First-principles data

When orthorhombic BiB3O6 is calculated with r²SCAN (remark: signs depend on the cell's orientation), the piezoelectric stress coefficient (e15) is -0.41 C/m², the piezoelectric stress coefficient (e24) is -0.50 C/m², the piezoelectric stress coefficient (e31) is -1.53 C/m², the piezoelectric stress coefficient (e32) is -0.95 C/m² and the piezoelectric stress coefficient (e33) is -1.06 C/m².
When CaTi2SnO6 (Amm2) is calculated with r²SCAN (remark: signs depend on the cell's orientation), the piezoelectric stress coefficient (e15) is -1.17 C/m², the piezoelectric stress coefficient (e24) is -1.39 C/m², the piezoelectric stress coefficient (e31) is -0.69 C/m², the piezoelectric stress coefficient (e32) is -0.74 C/m² and the piezoelectric stress coefficient (e33) is -1.51 C/m².
We ran r2SCAN+rVV10 and r2SCAN on CuAlGeTe4 (I-4) (remark: signs depend on the cell's orientation) and found that its piezoelectric stress coefficient (e14) is -0.03 C/m², its piezoelectric stress coefficient (e15) is 0.12 C/m², its piezoelectric stress coefficient (e31) is 0.11 C/m² and its piezoelectric stress coefficient (e36) is -0.14 C/m².
When Cu2CdSiSe2S2 (C2) is calculated with r²SCAN (remark: signs depend on the cell's orientation), the piezoelectric stress coefficient (e14) is -0.03 C/m², the piezoelectric stress coefficient (e16) is 0.16 C/m², the piezoelectric stress coefficient (e21) is 0.22 C/m², the piezoelectric stress coefficient (e22) is 0.04 C/m², the piezoelectric stress coefficient (e23) is -0.18 C/m² and the piezoelectric stress coefficient (e25) is -0.12 C/m².